| compound | space group | system | method | result |
|---|---|---|---|---|
| NiAs-type FeSb | - | - | r2SCAN | average partial charge on iron by Bader partitioning 0.19 e; average partial charge on antimony by Bader partitioning -0.19 e |
| C14H18O12S2Zn | P-1 | (010) surface, ending in H (out of H3O) over O, H, H2O (out of H3O) and H | r2SCAN+rVV10 | surface energy 0.21 J/m2 |